r2SCAN+rVV10 run on PdAg2Br5 (Cmcm) finished: formation energy = -0.37 eV/atom
MS0 run on Al2Ga3InFe6 (Cm) (remark: doubtful: it includes the strain energy of another functional's geometry) finished: formation energy = -0.15 eV/atom
DFT (PBEsol) run on Pd2Cu2Ni3Mo (Pmm2), 1/1 SL finished: formation energy = 0.08 eV/atom
PBEsol+D3(BJ) run on CuPSe (Pnma) (remark: doubtful: it includes the strain energy of another functional's geometry) finished: formation energy = -0.06 eV/atom
DFT (r2SCAN) run on CuB2O4 (I-42d) finished: formation energy = -2.09 eV/atom
PET-MAD-S 1.6 (machine-learned potential) run on In4HgSeTeS (P2/m), 3 + 3 superlattice finished: formation energy = -0.38 eV/atom
hybrid DFT (HSE06) run on Pd3Ni4Co (Cmmm) finished: formation energy = -0.25 eV/atom
RPA@r2SCAN run on PtMo3Hf2 (R-3m) finished: formation energy = -0.31 eV/atom
DFT (r2SCAN) run on Sc5MgO8 (F-43m) finished: formation energy = -3.56 eV/atom
rVV10 run on AsSe4SF (P1) finished: formation energy = -0.36 eV/atom
r2SCAN+U run on Sn2Cr3Mn3O16 (Cm) finished: formation energy = -1.84 eV/atom
DFT (r2SCAN) run on Fe3Ge (P6_3/mmc) finished: formation energy = -0.06 eV/atom
DFT (r2SCAN) run on Li3NpPu2Se6 (C2/m) finished: formation energy = -1.75 eV/atom
hybrid DFT (HSE06) run on SbGeSi6 (R3) (remark: doubtful: it includes the strain energy of another functional's geometry) finished: formation energy = 0.26 eV/atom
GAM run on Pb3ZrLa4O4 (I4mm) finished: formation energy = -1.69 eV/atom
SevenNet-l3i5 (machine-learned potential) run on cubic perovskite RuBaO3 (Pm-3m) finished: formation energy = -1.71 eV/atom